First-principles data

* cesium aluminum bromide (CsAlBr$_4$) (Pnma, No. 62), (100) surface, outermost layer Br, subsurface Cs, from the bulk band edges: r2SCAN+rVV10 surface ionisation energy 6.7 eV
* strontium lanthanum oxide Sr$_3$La$_4$O$_9$ (R3, No. 146): DFT (r2SCAN) (remark: signs depend on the cell's orientation) second harmonic generation (SHG) coefficient d$_{11}$ -3.11 pm/V, second harmonic generation (SHG) coefficient d$_{33}$ 1.16 pm/V, second harmonic generation (SHG) coefficient d$_{22}$ -0.36 pm/V, second harmonic generation (SHG) coefficient d$_{31}$ -0.30 pm/V
* C$_{42}$H$_{30}$N$_2$O$_2$ (P$\bar{1}$, No. 2): r2SCAN+rVV10 carbon 2p occupation number per atom 2.8, occupied C 2p band center relative to the valence band maximum -4.39 eV, hydrogen 1s occupation number per atom 0.7, occupied H 1s band center relative to the valence band maximum -5.56 eV, oxygen 2p occupation number per atom 4.7, occupied O 2p band center relative to the valence band maximum -3.78 eV
* gallium aluminum sulfide GaAlS$_3$ (Cmc2$_1$, No. 36), at a temperature of 300 K: r2SCAN+rVV10 median speed of the phonons responsible for heat conduction along the easiest heat-flow direction 3.0 km/s, median τ of heat-carrying phonons along the κ$_{max}$ direction 16 ps
* monoclinic zinc(II) chloride: r2SCAN+rVV10 E$_{form}$ -1.4 eV/atom; vs measured: ZnCl2 (phase not stated): formation enthalpy = -416 kJ/mol (298 K)
* Hf$_2$Co$_4$AgAu intermetallic (I4/mmm, No. 139): DFT-PBEsol volume per atom 14 Å3/atom
* calcium palladium telluride CaPdTe (P6$_3$/mmc, No. 194): DFT (r2SCAN) L* value 73, a* -2, b* 3, colour coordinate C* (CIELAB) 3
* VWO4 (I41md): r2SCAN+U CBM effective mass 2.00 m0
* strontium manganese zirconium oxide Sr$_2$MnZrO$_6$ (Fm$\bar{3}$m, No. 225), (311) surface, outermost layer 2 O (out of SrO$_3$), subsurface Zr, from the bulk band edges: r2SCAN+U surface ionisation energy 6.4 eV
* half-Heusler DyPdBi, hydrogen interstitial (H$_{i}$): hybrid DFT (HSE06) (remark: 4f levels left out) ε(0/−) − E$_v$ 0.00 eV, E$_c$ − ε(0/−) 0.24 eV
* La2RhCu3Sn4 (P-4m2): DFT (r2SCAN) bare Drude plasma energy 4.13 eV, lowest of the three principal unscreened plasma energies 3.25 eV, ħω of the lowest plasmon 12.98 eV, LSPR quality factor −ε′/ε″ (λ = 633 nm) 0.26, solar absorptance of an opaque sample 41 %, VLT (10 nm film) 31 %
* Mn$_5$Zn intermetallic (Cmmm, No. 65): PET-OMat-S (machine-learned potential) E$_{form}$ 0.1 eV/atom
* holmium tantalum carbide Ho$_2$Ta$_2$C$_3$ (C2/m, No. 12), (001) surface: DFT (r2SCAN) workfunction 3.9 eV
* PdAgAu intermetallic (C2, No. 5): DFT (r2SCAN) shortest Ag–Au distance 2.84 angstrom, shortest Pd–Au distance 2.84 angstrom
* rhodium zinc antimonide Rh$_6$Zn$_5$Sb (Immm, No. 71): DFT (r2SCAN) antimony 5p occupation number per atom 3.3, E$_F$-referenced center of mass of the occupied Sb 5p partial DOS -5.19 eV
* C7H14O2Cl2 (P1): r2SCAN+rVV10 and r2SCAN Frohlich constant for electrons 1.92, electron polaron stabilization energy 64 meV, effective mass of the electron polaron 1.7 m0, average LO phonon energy 33 meV